Computed values

When hexagonal diamond Sn (P63/mmc) is calculated with PBE, the conventional cell volume is 145.7 Å³ and the number of atoms in the cell is 4.
When Al4Y2Ba6O15 (C2) is calculated with r2SCAN, the unit cell volume (54 atoms) is 850.0 Å³.
We ran r2SCAN on LuPt2B (P6222) and found that its unit-cell volume (12 atoms) is 189.1 Å³.
When WNb2HfO10 (P4mm) is calculated with PBEsol, the cell volume is 200.7 Å³ and the number of atoms in the cell is 14.
We ran r2SCAN+rVV10 on BiCdNa2KO (Cmcm) and found that its conventional cell volume is 593.5 Å³, its number of formula units Z is 4 and its volume per atom is 24.73 Å³.
We ran rVV10 on MoWSe4 (Pmma) and found that its unit-cell volume is 257.8 Å³, its number of formula units Z is 2 and its volume per atom is 21.48 Å³.
We ran PBEsol on Ti21N23 (P4/mmm) and found that its unit-cell volume is 417.1 Å³ and its number of atoms in the cell is 44.
We ran PBE+D3(BJ) on TiZr3S4Se4 (P3m1) and found that its volume of the conventional unit cell is 266.5 Å³ and its number of formula units Z is 1.
We ran r2SCAN+rVV10 on B2 rubidium hydride and found that its unit cell volume is 44.26 Å³ and its number of formula units Z is 1.
We ran PET-OMat-S (machine-learned potential) on SnCd4S5 (R-3m) and found that its volume of the conventional unit cell (hexagonal axes) is 649.5 Å³ and its number of formula units Z is 3.
We ran PBEsol on IrMnLiO6 (P-31m) and found that its cell volume is 187.8 Å³, its number of formula units Z is 2 and its volume per atom is 10.43 Å³.
When Sn5Mg (Cmmm) is calculated with AM05, the conventional cell volume is 305.3 Å³ and the number of atoms in the cell is 12.
When LuPt2 (Imma) is calculated with r2SCAN, the unit cell volume is 230.5 Å³, the number of atoms in the cell is 12 and the volume per atom is 19.21 Å³.
We ran r2SCAN on CoNbSi (Pnma) and found that its cell volume is 158.2 Å³ and its number of atoms in the cell is 12.
When GeTeS (P-4) is calculated with r2SCAN+rVV10, the unit cell volume (72 atoms) is 2041 Å³.
We ran r2SCAN-L on In4AlAs4Bi (Cm) and found that its unit cell volume (20 atoms) is 590.2 Å³.